Calculations on a carbon interstitial defect in ZrO2 glass with HSE06 (remark: this method failed its lab check; a learned potential made the glass) yield a standard deviation over sites of the transition level above valence band (+4/+2) of 0.39 eV, a standard deviation over sites of the transition level above valence band (+2/0) of 0.23 eV, a standard deviation over sites of the transition level above valence band (0/-2) of 0.30 eV, a standard deviation over sites of the transition level above valence band (-2/-4) of 0.29 eV, a standard deviation over sites of the transition level above valence band (+2/-1) of 0.26 eV and a standard deviation over sites of the transition level above valence band (+2/-2) of 0.24 eV.
Calculations on interstitial nitrogen in Hf2Si2N2O5 glass with HSE06 (remark: this method failed its lab check in oxides; a learned potential made the glass; often metastable) yield a standard deviation over sites of the transition level above valence band (-1/-2) of 0.85 eV.
With HSE06, we obtain for boron replacing silicon in SiN1.333 glass (remark: this method failed its lab check in oxides; a learned potential made the glass; the carrier often lies away from the defect) a standard deviation over sites of the transition level above valence band (0/-1) of 0.25 eV.
With HSE06, we obtain for bromine replacing oxygen in TiO2 glass (remark: this method failed its lab check; a learned potential made the glass) a standard deviation over sites of the transition level above valence band (+1/0) of 0.17 eV.